anti-CdCl2-type Cs2O (R-3m), interstitial Cu, in the growth that favours it most; r²SCAN+rVV10 with HSE06 band edges; formation energy at the VBM for charge state +1 0.02 eV; formation energy at the VBM for charge state 0 2.23 eV; formation energy at the VBM for charge state -1 4.53 eV
PbFCl-type NdSF, hydrogen in an interstitial position, at the defect's most favorable μ limit; r²SCAN with HSE06 band edges; formation energy at the VBM for charge state 0 2.21 eV; formation energy at the VBM for charge state -1 4.76 eV
orthorhombic MoO3 (Pna21, No. 33), native oxygen interstitial, at the defect's most favorable μ limit; r²SCAN with HSE06 band edges (remark: further charges may be stable); formation energy at the VBM for charge state 0 2.98 eV; formation energy at the VBM for charge state -1 5.94 eV; formation energy at the VBM for charge state -2 7.50 eV
monoclinic CaMg3GeN4 (Cm, No. 8), substitutional erbium impurity at the calcium site, chemical potentials set by the host's decomposition products; r²SCAN with HSE06 band edges (remark: further charges may be stable); formation energy at the VBM for charge state +1 -0.31 eV
C6H4Ag2N8 (Pna21), Si on N's site, site 4a at 0.15 0.28 0.47, in equilibrium with the phases into which the crystal would decompose; r²SCAN+rVV10 with HSE06 band edges; formation energy at the VBM for charge state +1 2.64 eV; formation energy at the VBM for charge state 0 3.58 eV; formation energy at the VBM for charge state -1 5.69 eV
orthorhombic Ga3Al2P3S3 (Pmm2, No. 25), phosphorus-site vacancy, Wyckoff 1c, x = 0.5, y = 0, z = 0.74, in the chemical potential limit that most favors the defect; r²SCAN with HSE06 band edges (remark: further charges may be stable); formation energy at the VBM for charge state +3 1.18 eV; formation energy at the VBM for charge state +2 1.42 eV; formation energy at the VBM for charge state +1 1.51 eV; formation energy at the VBM for charge state 0 2.63 eV; formation energy at the VBM for charge state -1 3.77 eV; formation energy at the VBM for charge state -2 6.17 eV
anatase TiO2, substitutional strontium impurity at the titanium site, at the defect's most favorable μ limit; r²SCAN with HSE06 band edges (remark: further charges may be stable); formation energy at the VBM for charge state 0 5.58 eV; formation energy at the VBM for charge state -1 7.37 eV; formation energy at the VBM for charge state -2 8.57 eV
orthorhombic Sr2PO3N (Pnma, No. 62), oxygen-site vacancy, 8d site (0.23, 0.53, 0.33), growth conditions most favorable to the defect; r²SCAN with HSE06 band edges (remark: further charges may be stable); formation energy at the VBM for charge state +2 -2.20 eV; formation energy at the VBM for charge state +1 -0.85 eV; formation energy at the VBM for charge state 0 0.91 eV; formation energy at the VBM for charge state -1 5.90 eV; formation energy at the VBM for charge state -2 10.26 eV
triclinic Ge4SeS3 (P-1, No. 2), native sulfur interstitial, at the defect's most favorable μ limit; r²SCAN+rVV10 with HSE06 band edges (remark: further charges may be stable); formation energy at the VBM for charge state +2 1.53 eV; formation energy at the VBM for charge state +1 1.61 eV; formation energy at the VBM for charge state 0 1.82 eV; formation energy at the VBM for charge state -2 3.79 eV
zinc-blende GeSi, substitutional sodium impurity at the silicon site, at the defect's most favorable μ limit; r²SCAN with HSE06 band edges; formation energy at the VBM for charge state 0 3.40 eV; formation energy at the VBM for charge state -1 4.08 eV; formation energy at the VBM for charge state -2 5.00 eV; formation energy at the VBM for charge state -3 6.14 eV
cubic HgCd3S4 (P-43m, No. 215), native sulfur interstitial, at the defect's most favorable μ limit; r²SCAN+rVV10 with HSE06 band edges; formation energy at the VBM for charge state +4 1.36 eV; formation energy at the VBM for charge state +3 0.85 eV; formation energy at the VBM for charge state +2 0.67 eV; formation energy at the VBM for charge state +1 0.91 eV; formation energy at the VBM for charge state 0 1.51 eV
rhombohedral Pb2ZrTiO6 (R3m, No. 160), oxygen-site vacancy, Wyckoff site 9b, x = 0.17, y = 0.83, z = 0.29, growth conditions minimizing the defect formation energy; r²SCAN with HSE06 band edges (remark: further charges may be stable); formation energy at the VBM for charge state +2 -2.89 eV; formation energy at the VBM for charge state +1 0.07 eV; formation energy at the VBM for charge state 0 2.75 eV
trigonal Nb3SBr7 (P3m1, No. 156), substitutional chlorine impurity at the bromine site, defect at 3d (0.83, 0.17, 0.73), synthesis conditions under which it forms most readily; r²SCAN+rVV10 with HSE06 band edges; formation energy at the VBM for charge state 0 0.06 eV
beta-Ca2SiO4, silicon-site vacancy, at the defect's most favorable μ limit; r²SCAN with HSE06 band edges (remark: further charges may be stable); formation energy at the VBM for charge state +2 0.92 eV; formation energy at the VBM for charge state +1 2.27 eV; formation energy at the VBM for charge state 0 3.96 eV; formation energy at the VBM for charge state -1 6.64 eV; formation energy at the VBM for charge state -2 9.21 eV; formation energy at the VBM for charge state -3 12.35 eV
triclinic Cs3LiTi7O16 (P1, No. 1), lithium-site vacancy, at the defect's most favorable μ limit; r²SCAN with HSE06 band edges (remark: further charges may be stable); formation energy at the VBM for charge state +3 -0.24 eV; formation energy at the VBM for charge state +2 0.67 eV; formation energy at the VBM for charge state +1 1.77 eV; formation energy at the VBM for charge state 0 2.05 eV; formation energy at the VBM for charge state -1 3.06 eV
trigonal InSiO3 (P-31m, No. 162), silicon-site vacancy, at the defect's most favorable μ limit; r²SCAN with HSE06 band edges (remark: further charges may be stable); formation energy at the VBM for charge state +1 11.61 eV; formation energy at the VBM for charge state 0 12.05 eV; formation energy at the VBM for charge state -1 12.98 eV; formation energy at the VBM for charge state -2 14.71 eV; formation energy at the VBM for charge state -3 16.95 eV; formation energy at the VBM for charge state -4 19.52 eV
trigonal Mg2TeSe (P3m1, No. 156), native tellurium interstitial, at the defect's most favorable μ limit; r²SCAN+rVV10 with HSE06 band edges; formation energy at the VBM for charge state +3 1.54 eV; formation energy at the VBM for charge state +2 1.24 eV; formation energy at the VBM for charge state +1 1.49 eV; formation energy at the VBM for charge state 0 2.03 eV; formation energy at the VBM for charge state -1 4.39 eV
pyrite-type CdS2, substitutional phosphorus impurity at the sulfur site, at the defect's most favorable μ limit; r²SCAN with HSE06 band edges (remark: further charges may be stable); formation energy at the VBM for charge state -1 2.79 eV
orthorhombic CaPt3O6 (Cmmm, No. 65), oxygen-site vacancy, Wyckoff position 8p (0.21, 0.37, 0), under the most favorable growth conditions for the defect; r²SCAN with HSE06 band edges (remark: further charges may be stable); formation energy at the VBM for charge state 0 1.73 eV
pseudowollastonite-type BaGeO3 (C2/c, No. 15), native germanium interstitial, at the defect's most favorable μ limit; r²SCAN with HSE06 band edges (remark: further charges may be stable); formation energy at the VBM for charge state +4 -7.24 eV; formation energy at the VBM for charge state +3 -5.28 eV; formation energy at the VBM for charge state +2 -4.55 eV; formation energy at the VBM for charge state +1 -0.66 eV; formation energy at the VBM for charge state 0 3.29 eV; formation energy at the VBM for charge state -1 7.89 eV
orthorhombic YGaS3 (Ama2, No. 40), gallium-site vacancy, at the defect's most favorable μ limit; r²SCAN+rVV10 with HSE06 band edges (remark: further charges may be stable); formation energy at the VBM for charge state +3 -0.05 eV; formation energy at the VBM for charge state +2 0.37 eV; formation energy at the VBM for charge state +1 0.61 eV; formation energy at the VBM for charge state 0 2.25 eV; formation energy at the VBM for charge state -1 3.52 eV; formation energy at the VBM for charge state -2 5.53 eV
monoclinic Ca2Ge3O8 (C2/m, No. 12), native oxygen interstitial, at the defect's most favorable μ limit; r²SCAN with HSE06 band edges; formation energy at the VBM for charge state +2 0.54 eV; formation energy at the VBM for charge state +1 1.19 eV; formation energy at the VBM for charge state 0 2.61 eV; formation energy at the VBM for charge state -1 6.42 eV; formation energy at the VBM for charge state -2 9.62 eV
orthorhombic Pd(IO3)2 (Pbca, No. 61), hydrogen in an interstitial position, chemical potentials set by the host's decomposition products; r²SCAN+rVV10 with HSE06 band edges; formation energy at the VBM for charge state +1 -0.43 eV; formation energy at the VBM for charge state 0 1.59 eV; formation energy at the VBM for charge state -1 3.39 eV
orthorhombic InAlN2 (Pna21, No. 33), indium-site vacancy, chemical potentials set by the host's decomposition products; r²SCAN with HSE06 band edges; formation energy at the VBM for charge state +3 3.69 eV; formation energy at the VBM for charge state +2 4.80 eV; formation energy at the VBM for charge state 0 6.09 eV; formation energy at the VBM for charge state -1 7.79 eV; formation energy at the VBM for charge state -2 9.82 eV; formation energy at the VBM for charge state -3 12.29 eV
monoclinic AgGaTeSe (Cc, No. 9), substitutional nickel impurity at the gallium site, at the defect's most favorable μ limit; r²SCAN+rVV10 with HSE06 band edges; formation energy at the VBM for charge state 0 1.02 eV; formation energy at the VBM for charge state -1 1.50 eV; formation energy at the VBM for charge state -2 3.11 eV
monoclinic Mg5CdS6 (C2/m, No. 12), substitutional nitrogen impurity at the sulfur site, 8j site at (0.24, 0.17, 0.25), most favorable growth conditions for the defect; r²SCAN with HSE06 band edges; formation energy at the VBM for charge state +1 2.90 eV; formation energy at the VBM for charge state 0 3.20 eV; formation energy at the VBM for charge state -1 3.67 eV
tetragonal BaTe2 (I4/mcm, No. 140), hydrogen in an interstitial position, at the defect's most favorable μ limit; r²SCAN+rVV10 with HSE06 band edges (remark: further charges may be stable); formation energy at the VBM for charge state +1 1.78 eV; formation energy at the VBM for charge state 0 2.10 eV; formation energy at the VBM for charge state -1 2.35 eV
triclinic Ag14Mg2Te9 (P-1, No. 2), magnesium-site vacancy, at the defect's most favorable μ limit; r²SCAN+rVV10 with HSE06 band edges; formation energy at the VBM for charge state 0 0.28 eV; formation energy at the VBM for charge state -1 0.29 eV; formation energy at the VBM for charge state -2 0.33 eV
CdS (P63mc), S on Cd's site, site 2b at 1/3 2/3 0.17, in the growth that favours it most; r²SCAN+rVV10 with HSE06 band edges; formation energy at the VBM for charge state +2 1.14 eV; formation energy at the VBM for charge state +1 1.34 eV; formation energy at the VBM for charge state 0 2.11 eV; formation energy at the VBM for charge state -1 3.85 eV; formation energy at the VBM for charge state -2 5.70 eV
monoclinic YNbO4 (C2/m, No. 12), yttrium-site vacancy, at the defect's most favorable μ limit; r²SCAN with HSE06 band edges (remark: By its imaginary polar vibration the perfect crystal would distort at 0 K, and these numbers are for the undistorted form); formation energy at the VBM for charge state +2 1.53 eV; formation energy at the VBM for charge state +1 2.89 eV; formation energy at the VBM for charge state 0 4.69 eV; formation energy at the VBM for charge state -1 7.25 eV; formation energy at the VBM for charge state -3 9.67 eV
monoclinic Nb2P4O15 (P21, No. 4), hydrogen in an interstitial position, at the defect's most favorable μ limit; r²SCAN with HSE06 band edges; formation energy at the VBM for charge state +1 -3.38 eV; formation energy at the VBM for charge state 0 0.97 eV; formation energy at the VBM for charge state -1 6.40 eV
triclinic Ag2Mo2O7, hydrogen in an interstitial position, chemical potentials set by the host's decomposition products; r²SCAN with HSE06 band edges (remark: further charges may be stable); formation energy at the VBM for charge state +1 -1.10 eV; formation energy at the VBM for charge state 0 1.16 eV; formation energy at the VBM for charge state -1 4.76 eV